According to rSCAN, VInO₄ in Cmmm has a cell volume of 134.7 Å³ and a number of atoms in the cell of 12.

At the r2SCAN+U level, CrMgSi₂O₆ in P2₁/c shows a cell volume (40 atoms) of 440.0 Å³.

According to DFT (PBEsol), Zn₃Ag₂ in R3̄m has a unit cell volume (hexagonal axes, Z = 3) of 224.1 Å³.

According to r2SCAN+rVV10, Bi₁₁TlO₆F₂₄ in P1 has a volume of the unit cell (Z = 1) of 569.9 Å³ and a volume per atom of 13.57 Å³.

At the DFT (r2SCAN) level, antiperovskite PbCa₃O shows a cell volume of 113.8 Å³ and a number of formula units Z of 1.

According to DFT (LDA), Ta3NbSe8 in P-3m1 has a cell volume (12 atoms) of 244.8 Å³.

At the DFT (r2SCAN) level, MoWNbTa in Cmmm shows a unit cell volume (16 atoms) of 268.3 Å³.

According to DFT (PBEsol), ScGaP₂ in P4̄m2 has a cell volume of 181.2 Å³, a number of atoms in the cell of 8 and a volume per atom of 22.66 Å³.